Simulation summary

## NbTaLu$_2$Se$_8$ (space group #5)
N12 results
unit cell volume: 559.2 Å³
number of formula units Z: 2

## GaAlS$_2$Se (space group #9)
r²SCAN results
unit cell volume: 493.5 Å³
number of atoms in the cell: 20